Calculated properties

Within r2SCAN, HgCd5O6 [C2/m] is found to have a cell volume V (Z = 2) of 318.2 Å³.
B19 TiPt was studied in PBEsol, where its cell volume V (4 atoms) equals 60.45 Å³.